First-principles data

At the optB88-vdW level, ZrGaInZnN4 (Pm) shows a volume of the unit cell of 112.6 Å³, a number of atoms in the cell of 8 and a volume per atom of 14.07 Å³.